Computed values

Crystal, Space group, System, Method, Remark, Result
TiTaO4, Cmc21, -, MACE-MPA-0 (machine-learned potential), -, V/N 12.7 Å3/atom
Rb2NaInF6, Fm-3m, "neutral F interstitial, 30-atom cell, from the pure elements", HSE06, doubtful: it includes the strain energy of another functional's geometry, E_f 0.99 eV
ReO3-type uranium trioxide, -, -, r2SCAN+U, -, bulk modulus B_0 163 GPa
rutile (titanium dioxide), -, point defect Cl_O, HSE06, further charges may be stable, trap level E_t − E_v (+1/0) 3.15 eV; trap depth E_c − E_t (+1/0) 0.25 eV
OsCoSr2O6, I4/m, "(100) slab, thickness t = 5.5 Å", PBEsol, doubtful, vacuum work function 4.02 eV
Ti2LuNaO6, Pmn21, -, r2SCAN, -, bulk modulus B_0 179 GPa
Al2Te5 (2L), -, -, r2SCAN+rVV10, -, normal stiffness 35.1 GPa/nm; shear stiffness K_s 14.5 GPa/nm; z_min(upper-layer nuclei) − z_max(lower-layer nuclei) 2.72 Å
mullite-type Mn2YO5, -, -, r2SCAN+U, -, a-axis thermal pressure coefficient at 300 K 3.5 MPa/K; ∂P_b/∂T at constant strain at 300 K 3.1 MPa/K; ∂P_c/∂T at constant strain at 300 K 3.7 MPa/K
SrCo3P4O14, P21/c, calculated at 300 K, r2SCAN+U, -, lattice contribution to the thermal conductivity 2.9 W m⁻¹ K⁻¹; lattice thermal conductivity κ_pure of isotopically pure material 2.9 W m⁻¹ K⁻¹; κ_lat (grain size 100 nm) 2.3 W m⁻¹ K⁻¹; lattice thermal diffusivity 1.2 mm²/s; constant-volume volumetric heat capacity ρc_v 2.37 MJ/(m³ K); heat-capacity-weighted anharmonic phonon linewidth as a percentage of frequency 2.0
"amorphous silicon-tellurium-selenium (34 at.% Si, 53 at.% Te and 13 at.% Se)", -, -, r2SCAN with HSE06's shift, a learned potential made the glass, n(1550 nm) 2.721
MgAg2Te2, P42/nmc, -, "HSE06 with spin-orbit coupling where it matters, at 300 K", -, HSE06 hole DOS mass 0.35 m₀; HSE06 electron DOS mass 0.13 m₀
magnesium oxide, -, Ga_Mg–Ga_Mg center, HSE06, -, "binding energy E_b (Ga_Mg (q = +1) + Ga_Mg (q = +1) → (Ga_Mg-Ga_Mg) (q = +2), isolated defects minus complex) -0.43 eV; binding energy E_b (Ga_Mg (q = -1) + Ga_Mg (q = +1) → (Ga_Mg-Ga_Mg) (q = 0), isolated defects minus complex) 0.42 eV; binding energy E_b (Ga_Mg (q = -1) + Ga_Mg (q = -1) → (Ga_Mg-Ga_Mg) (q = -2), isolated defects minus complex) -0.12 eV"